Calculated properties

r2SCAN+rVV10 gives the (211) surface of Al2BiP (space group I-42d) a specific surface energy of 0.87 J/m².
r2SCAN+rVV10 gives Rb2AsH (space group Cmcm) an As quadrupolar coupling magnitude of 214 MHz, a highest zero-field quadrupole resonance frequency of the As nuclei of 107 MHz, an electric field gradient (EFG) Vzz at hydrogen nuclei of 1.41 ×10²¹ V/m², an EFG asymmetry (H) of 0.00, a H quadrupolar coupling magnitude of 0.097 MHz and a highest zero-field quadrupole resonance frequency of the H nuclei of 0.073 MHz.
PBEsol gives Fe13Ge3 (space group Pm-3m, No. 221) (uniaxial strain ε = -3% along [111]) a magnetic moment of 1.49 Bohr magnetons per atom.
r2SCAN shifted to the HSE06 gap predicts that TlRu(PO4)2 (space group R-3, No. 148) has a static refractive index n(0) of 2.33, an electronic part of the relative permittivity (εel) of 5.44, a n(589 nm) of 2.61, a Δn (long-wavelength limit) of 0.057, a birefringence value (Δn) at λ = 589 nm of 0.465 and an absorption threshold for vertical transitions at α = 1 μm⁻¹ of 1.40 eV.
r2SCAN gives a self-trapped hole in Sr8PtSi2O14 (space group C2, No. 5) a polaron self-trapping energy of 0.72 eV, a level position above the VBM of 1.59 eV and a distortion energy E_dist of 0.87 eV.
r2SCAN gives HfTi5N4 (space group C2/m) a G of 126 GPa, an elastic modulus of 315 GPa, a Poisson coefficient of 0.26, a D_calc of 6.68 g/cm³, a bulk modulus under hydrostatic loading of 216 GPa and an elastic anisotropy index Aᵁ of 0.28.
HSE06 + SOC predicts that holes in lithium hexafluoroarsenate (space group R-3, No. 148) (remark: The holes are so heavy that they may hop rather than move in bands, which the calculation assumes) has a Seebeck coefficient S at T = 600 K and doping concentration 1e+18 cm⁻³ of 944 μV K⁻¹, a Seebeck coefficient S at T = 600 K and doping concentration 1e+19 cm⁻³ of 746 μV K⁻¹, a Seebeck coefficient S at T = 600 K and doping concentration 1e+20 cm⁻³ of 548 μV K⁻¹ and a Seebeck coefficient S at T = 600 K and doping concentration 1e+21 cm⁻³ of 349 μV K⁻¹.
r2SCAN + SOC predicts that holes in Na3Mg(CO3)(PO4) (space group P21/m) (remark: The holes are so heavy that they may hop rather than move in bands, which the calculation assumes) has a highest power factor normalised by the relaxation time at 300 K of 7.2 ×10¹⁰ W/(m K² s), a highest power factor normalised by the relaxation time at 600 K of 7.5 ×10¹⁰ W/(m K² s) and a highest power factor normalised by the relaxation time at 900 K of 7.6 ×10¹⁰ W/(m K² s).